crystal & space group & theory & remark & result \\
\hline
AlTi$_{3}$O & Pm$\bar{3}$m & r²SCAN & the magnetic order is undecided & largest atomic magnetic moment 0.28 μB; net magnetization 0.24 T; Fermi-level spin polarization magnitude 31 %; magnetic energy difference ΔE = E$_{other}$ − E$_{FM}$ (lowest-energy other order) 2 meV per magnetic atom \\
AlMnRh$_{2}$ & Fm$\bar{3}$m & PBE & - & largest atomic magnetic moment 3.57 μB; net magnetization 0.00 T; Fermi-level spin polarization magnitude 0.0 %; magnetic energy difference ΔE = E$_{other}$ − E$_{FM}$ (lowest-energy other order) -9 meV per magnetic atom \\
Al$_{2}$NbTi$_{3}$ & P$\bar{3}$m1 & r²SCAN & - & largest atomic magnetic moment 0.11 μB; net magnetization 0.02 T; Fermi-level spin polarization magnitude 13 %; magnetic energy difference ΔE = E$_{other}$ − E$_{FM}$ (lowest-energy other order) 1 meV per magnetic atom \\
Be$_{3}$Ni$_{2}$Zr & P6/mmm & r²SCAN & - & largest atomic magnetic moment 0.09 μB; net magnetization 0.06 T; Fermi-level spin polarization magnitude 17 %; magnetic energy difference ΔE = E$_{other}$ − E$_{FM}$ (lowest-energy other order) 1.6 meV per magnetic atom \\
FeMn$_{2}$P & I$\bar{4}$ & r²SCAN & - & largest atomic magnetic moment 3.22 μB; net magnetization 0.47 T; Fermi-level spin polarization magnitude 13 %; magnetic energy difference ΔE = E$_{other}$ − E$_{FM}$ (lowest-energy other order) -38 meV per magnetic atom \\
NpRu2Zn & R-3m & PBE & - & largest atomic magnetic moment 3.67 μB; net magnetization 0.43 T; Fermi-level spin polarization magnitude 49 %; magnetic energy difference ΔE = E$_{other}$ − E$_{FM}$ (lowest-energy other order) 17 meV per magnetic atom \\
TaTiO$_{4}$ & C2/m & r²SCAN+U & - & largest atomic magnetic moment 0.68 μB; net magnetization 0.00 T; magnetic energy difference ΔE = E$_{other}$ − E$_{FM}$ (lowest-energy other order) -7 meV per magnetic atom \\
NiMoO(PO4) & C2/c & r²SCAN+U & - & largest atomic magnetic moment 1.73 μB; net magnetization 0.00 T; magnetic energy difference ΔE = E$_{other}$ − E$_{FM}$ (lowest-energy other order) -31 meV per magnetic atom \\
Mn$_{2}$KF$_{7}$ & C2/c & PBE & - & largest atomic magnetic moment 3.33 μB; net magnetization 0.59 T; magnetic energy difference ΔE = E$_{other}$ − E$_{FM}$ (lowest-energy other order) 13 meV per magnetic atom \\
K2Cu3CoO6 & R-3m & r²SCAN & the magnetic order is undecided & largest atomic magnetic moment 0.43 μB; net magnetization 0.13 T; Fermi-level spin polarization magnitude 99 %; magnetic energy difference ΔE = E$_{other}$ − E$_{FM}$ (lowest-energy other order) 0.0 meV per magnetic atom \\
VNaSe$_{2}$ & P2/c & PBE & - & largest atomic magnetic moment 1.84 μB; net magnetization 0.28 T; Fermi-level spin polarization magnitude 100 %; magnetic energy difference ΔE = E$_{other}$ − E$_{FM}$ (lowest-energy other order) 30 meV per magnetic atom \\
cubic Laves phase Co$_{2}$Hf & - & r²SCAN & - & largest atomic magnetic moment 1.34 μB; net magnetization 0.58 T; Fermi-level spin polarization magnitude 8 %; magnetic energy difference ΔE = E$_{other}$ − E$_{FM}$ (lowest-energy other order) 70 meV per magnetic atom \\
IrTi$_{2}$Si & Fm$\bar{3}$m & r²SCAN & - & largest atomic magnetic moment 0.71 μB; net magnetization 0.42 T; Fermi-level spin polarization magnitude 34 %; magnetic energy difference ΔE = E$_{other}$ − E$_{FM}$ (lowest-energy other order) 11 meV per magnetic atom \\
palladium(II) disulfate & P2$_{1}$/c & r²SCAN & - & largest atomic magnetic moment 1.40 μB; net magnetization 0.00 T; magnetic energy difference ΔE = E$_{other}$ − E$_{FM}$ (lowest-energy other order) -9 meV per magnetic atom \\
MnNaH$_{3}$ & Pm$\bar{3}$m & r²SCAN & - & largest atomic magnetic moment 3.24 μB; net magnetization 0.96 T; Fermi-level spin polarization magnitude 53 % \\
MoFeCl$_{6}$ & P2 & r²SCAN+U+rVV10 & - & largest atomic magnetic moment 4.02 μB; net magnetization 0.13 T; magnetic energy difference ΔE = E$_{other}$ − E$_{FM}$ (lowest-energy other order) -75.3 meV per magnetic atom \\
Mn2TlSbTe & P3m1 & r²SCAN & - & largest atomic magnetic moment 4.27 μB; net magnetization 0.00 T; magnetic energy difference ΔE = E$_{other}$ − E$_{FM}$ (lowest-energy other order) -229 meV per magnetic atom \\
iron(III) selenide & Pmmn & r²SCAN & - & largest atomic magnetic moment 3.28 μB; net magnetization 0.00 T; magnetic energy difference ΔE = E$_{other}$ − E$_{FM}$ (lowest-energy other order) -452 meV per magnetic atom \\
cobalt tetrafluoride & P$\bar{1}$ & r²SCAN+U & - & largest atomic magnetic moment 3.12 μB; net magnetization 0.00 T; magnetic energy difference ΔE = E$_{other}$ − E$_{FM}$ (lowest-energy other order) -12 meV per magnetic atom \\
LaTiOsO6 & P42/m & r²SCAN & - & largest atomic magnetic moment 1.17 μB; net magnetization 0.00 T; magnetic energy difference ΔE = E$_{other}$ − E$_{FM}$ (lowest-energy other order) -176.3 meV per magnetic atom \\
Cs2MnI4 & P21/m & r²SCAN & - & largest atomic magnetic moment 4.41 μB; net magnetization 0.00 T; magnetic energy difference ΔE = E$_{other}$ − E$_{FM}$ (lowest-energy other order) -1 meV per magnetic atom \\
K2MnF6 & P-3m1 & r²SCAN & - & largest atomic magnetic moment 2.44 μB; net magnetization 0.00 T; magnetic energy difference ΔE = E$_{other}$ − E$_{FM}$ (lowest-energy other order) -1 meV per magnetic atom \\
Ni$_{2}$Li$_{2}$O$_{3}$ & R$\bar{3}$m & r²SCAN & - & largest atomic magnetic moment 1.61 μB; net magnetization 0.00 T; magnetic energy difference ΔE = E$_{other}$ − E$_{FM}$ (lowest-energy other order) -79 meV per magnetic atom \\
UMnNS & P4/nmm & r²SCAN+rVV10 & - & largest atomic magnetic moment 3.58 μB; net magnetization 0.38 T; Fermi-level spin polarization magnitude 100 % \\